Computed values

1. Co4PdPt5 (P4/m, No. 83): MACE-MPA-0 (machine-learned potential) cell volume V 142.2 Å³, number of formula units Z 1
2. CoO5ScSr (C2/c, No. 15): r2SCAN+U cell volume V (32 atoms) 455.7 Å³